First-principles data

tetragonal GaInTi<sub>2</sub> [P4/mmm] by LAK => cell volume V 72.21 Å³, number of formula units Z 1
tetragonal VLi<sub>3</sub>S<sub>4</sub> [I-42m] by r²SCAN => cell volume V 329.0 Å³, number of formula units Z 2
Fe2Co3Pt [P-3m1] by PET-OMat-S (machine-learned potential) => cell volume V (6 atoms) 72.87 Å³
triclinic Mn<sub>3</sub>Na<sub>2</sub>O<sub>7</sub> [P-1] by r2SCAN+U => cell volume V 274.6 Å³, number of atoms in the cell 24